First-principles data

Q: What does DFT-r2SCAN give for BaCuF₄ (No. 127)?
A: The unit-cell volume is 195.5 Å³ and the number of formula units Z is 2.

Q: What does rev-vdW-DF2 give for WSe₂ (tungsten diselenide) (No. 12)?
A: The unit-cell volume is 255.0 Å³ and the number of formula units Z is 4.

Task: estimate the DFT (LDA) result for PtAg₃ (No. 221).
Answer: unit-cell volume (4 atoms) 62.44 Å³

Task: estimate the DFT-r2SCAN result for Cu6AsN (Fm-3m).
Answer: unit-cell volume (Z = 4) 575.8 Å³

Q: What does PET-OMat-S (machine-learned potential) give for MoNi₂Zn (No. 123)?
A: The unit-cell volume is 50.33 Å³ and the number of atoms in the cell is 4.

Q: What does r2SCAN+rVV10 give for Bi₈GaB₂₃S₄₈ (No. 1)?
A: The unit-cell volume (Z = 1) is 1734 Å³.

Task: estimate the SevenNet-0 (machine-learned potential) result for Ba₂YO₄ (No. 139).
Answer: unit-cell volume (14 atoms) 266.5 Å³

Q: What does DFT-r2SCAN give for LuO(OH) (lutetium oxyhydroxide) (No. 62)?
A: The unit-cell volume is 181.9 Å³ and the number of formula units Z is 4.

Q: What does r2SCAN+rVV10 give for CuPt-ordered In2AsP (R3m)?
A: The unit-cell volume (hexagonal axes, 12 atoms) is 321.2 Å³.

Q: What does DFT (LDA) give for Zr₂Sn₃S₁₀ (No. 164)?
A: The unit-cell volume is 317.8 Å³ and the number of formula units Z is 1.

Task: estimate the r2SCAN+U result for BeMnF₄ (No. 63).
Answer: unit-cell volume 285.4 Å³ and number of formula units Z 4

Q: What does DFT-PBEsol give for Hf₂Zr₂C₃N (No. 166)?
A: The unit-cell volume (hexagonal axes) is 294.4 Å³ and the number of atoms in the cell is 24.